Computed values

| Crystal | Space group | Method | Remark | Result |
|---|---|---|---|---|
| Mn₃Co | #63 | r2SCAN meta-GGA | - | distance to the convex hull 64 meV per atom; cohesive energy per atom 3.71 eV/atom; density of states at the Fermi energy 0.46 per eV per atom; bare Sommerfeld coefficient 4.32 mJ/(mol K²); D_calc 7.21 g/cm^3 |
| CuMgSe2 | P3m1 | r2SCAN meta-GGA | - | distance to the convex hull 117 meV per atom; cohesive energy per atom 3.39 eV/atom; density of states at the Fermi energy 0.57 per eV per atom; bare Sommerfeld coefficient 5.36 mJ/(mol K²); D_calc 4.39 g/cm^3 |
| Au₂SiSb | #166 | r2SCAN meta-GGA | - | distance to the convex hull 119 meV per atom; cohesive energy per atom 3.43 eV/atom; density of states at the Fermi energy 0.37 per eV per atom; bare Sommerfeld coefficient 3.48 mJ/(mol K²); D_calc 11.2 g/cm^3; formation energy per atom including spin-orbit coupling 0.074 eV/atom |
| La₄Zn₂N | #12 | r2SCAN meta-GGA | - | distance to the convex hull 52 meV per atom; cohesive energy per atom 3.96 eV/atom; density of states at the Fermi energy 0.76 per eV per atom; bare Sommerfeld coefficient 12.46 mJ/(mol K²); D_calc 6.36 g/cm^3 |
| Sc₂Pd₅Ga | #55 | r2SCAN meta-GGA | - | distance to the convex hull 0.0 meV per atom; cohesive energy per atom 4.81 eV/atom; density of states at the Fermi energy 0.63 per eV per atom; bare Sommerfeld coefficient 11.92 mJ/(mol K²); D_calc 9.12 g/cm^3 |
| Sc₃Pd₂ | #123 | r2SCAN meta-GGA | - | distance to the convex hull 49 meV per atom; cohesive energy per atom 4.77 eV/atom; density of states at the Fermi energy 0.66 per eV per atom; bare Sommerfeld coefficient 7.80 mJ/(mol K²); D_calc 5.96 g/cm^3 |
| LaNiZn₂ | #160 | r2SCAN meta-GGA | - | distance to the convex hull 72 meV per atom; cohesive energy per atom 3.22 eV/atom; density of states at the Fermi energy 0.73 per eV per atom; bare Sommerfeld coefficient 6.88 mJ/(mol K²); D_calc 6.96 g/cm^3 |
| Sc6Ni2Pt | Immm | r2SCAN meta-GGA | - | distance to the convex hull 20 meV per atom; cohesive energy per atom 4.90 eV/atom; density of states at the Fermi energy 0.95 per eV per atom; bare Sommerfeld coefficient 20.16 mJ/(mol K²); D_calc 5.64 g/cm^3; formation energy per atom including spin-orbit coupling -0.553 eV/atom |
| LaFeCo3B | P6/mmm | r2SCAN meta-GGA | - | distance to the convex hull 138 meV per atom; cohesive energy per atom 4.96 eV/atom; density of states at the Fermi energy 0.74 per eV per atom; bare Sommerfeld coefficient 10.44 mJ/(mol K²); D_calc 8.09 g/cm^3 |
| CaLa2PdPt2Sn3 | Amm2 | r2SCAN meta-GGA | - | distance to the convex hull 7 meV per atom; cohesive energy per atom 4.96 eV/atom; density of states at the Fermi energy 0.35 per eV per atom; bare Sommerfeld coefficient 7.47 mJ/(mol K²); D_calc 9.26 g/cm^3; formation energy per atom including spin-orbit coupling -1.032 eV/atom |
| ZrNb5 | Cmmm | r2SCAN meta-GGA | - | distance to the convex hull 59 meV per atom; cohesive energy per atom 6.25 eV/atom; density of states at the Fermi energy 1.51 per eV per atom; bare Sommerfeld coefficient 21.42 mJ/(mol K²); D_calc 8.18 g/cm^3 |
| Sc₂FeCu | #123 | r2SCAN meta-GGA | - | distance to the convex hull 112 meV per atom; cohesive energy per atom 4.25 eV/atom; density of states at the Fermi energy 0.98 per eV per atom; bare Sommerfeld coefficient 9.28 mJ/(mol K²); D_calc 5.17 g/cm^3 |
| Sc4PdGaAl2 | R-3m | r2SCAN meta-GGA | - | distance to the convex hull 84 meV per atom; cohesive energy per atom 4.37 eV/atom; density of states at the Fermi energy 0.53 per eV per atom; bare Sommerfeld coefficient 10.08 mJ/(mol K²); D_calc 4.50 g/cm^3 |
| CaPdZn₂ | #63 | r2SCAN meta-GGA | - | distance to the convex hull 24 meV per atom; cohesive energy per atom 2.80 eV/atom; density of states at the Fermi energy 0.47 per eV per atom; bare Sommerfeld coefficient 4.44 mJ/(mol K²); D_calc 6.15 g/cm^3 |
| Ba₆AgZn₂ | #71 | r2SCAN meta-GGA | - | distance to the convex hull 50 meV per atom; cohesive energy per atom 2.11 eV/atom; density of states at the Fermi energy 0.69 per eV per atom; bare Sommerfeld coefficient 14.58 mJ/(mol K²); D_calc 4.47 g/cm^3 |
| NdTl | Pm-3m | r2SCAN meta-GGA | 4f levels left out | distance to the convex hull 0.0 meV per atom; density of states at the Fermi energy 0.61 per eV per atom; bare Sommerfeld coefficient 2.86 mJ/(mol K²); D_calc 9.86 g/cm^3; formation energy per atom including spin-orbit coupling -0.550 eV/atom |
| BaMgRuGa2 | P4/mmm | r2SCAN meta-GGA | - | distance to the convex hull 0.0 meV per atom; cohesive energy per atom 3.58 eV/atom; density of states at the Fermi energy 0.28 per eV per atom; bare Sommerfeld coefficient 3.35 mJ/(mol K²); D_calc 5.61 g/cm^3 |
| Zr3S4 | Cmmm | r2SCAN meta-GGA | - | distance to the convex hull 54 meV per atom; cohesive energy per atom 5.94 eV/atom; density of states at the Fermi energy 0.48 per eV per atom; bare Sommerfeld coefficient 7.84 mJ/(mol K²); D_calc 4.84 g/cm^3 |
| Y₂PtZn | #38 | r2SCAN meta-GGA | - | distance to the convex hull 14 meV per atom; cohesive energy per atom 4.72 eV/atom; density of states at the Fermi energy 0.76 per eV per atom; bare Sommerfeld coefficient 7.12 mJ/(mol K²); D_calc 8.02 g/cm^3; formation energy per atom including spin-orbit coupling -0.861 eV/atom |
| ordered NbSe₁.₅S₀.₅ | #187 | r²SCAN+rVV10 | - | distance to the convex hull 14 meV per atom; cohesive energy per atom 5.17 eV/atom; density of states at the Fermi energy 0.33 per eV per atom; bare Sommerfeld coefficient 2.37 mJ/(mol K²); D_calc 5.75 g/cm^3 |
| LaYAs₂ | #166 | r²SCAN+rVV10 | - | distance to the convex hull 12 meV per atom; cohesive energy per atom 5.49 eV/atom; density of states at the Fermi energy 0.06 per eV per atom; bare Sommerfeld coefficient 0.56 mJ/(mol K²); D_calc 5.83 g/cm^3 |
| Ni3Rh2Pt6 | P-1 | r2SCAN meta-GGA | - | distance to the convex hull 49 meV per atom; cohesive energy per atom 5.41 eV/atom; density of states at the Fermi energy 0.91 per eV per atom; bare Sommerfeld coefficient 23.5 mJ/(mol K²); D_calc 16.74 g/cm^3; formation energy per atom including spin-orbit coupling -0.049 eV/atom |
| Pd₃Bi₄ | #12 | r2SCAN meta-GGA | - | distance to the convex hull 17 meV per atom; cohesive energy per atom 3.31 eV/atom; density of states at the Fermi energy 0.38 per eV per atom; bare Sommerfeld coefficient 6.30 mJ/(mol K²); D_calc 11.57 g/cm^3; formation energy per atom including spin-orbit coupling -0.190 eV/atom |
| GaAl₁₄Si | #38 | r2SCAN meta-GGA | - | distance to the convex hull 66 meV per atom; cohesive energy per atom 3.55 eV/atom; density of states at the Fermi energy 0.36 per eV per atom; bare Sommerfeld coefficient 13.8 mJ/(mol K²); D_calc 3.11 g/cm^3 |